Simulation summary

La₄Cu₂ZnMoO₁₂ (C2/m); r2SCAN; energy above the convex hull 23 meV atom⁻¹; energy of cohesion 5.89 eV per atom; crystal density 5.73 g/cm³